First-principles data

Calculations on the (111) vacancy-ordered double perovskite rubidium hexabromopalladate surface with r²SCAN+rVV10 yield a CO adsorption energy with the functional used in this calculation of -0.196 eV and an intramolecular bond distance in adsorbed CO of 1.125 Å.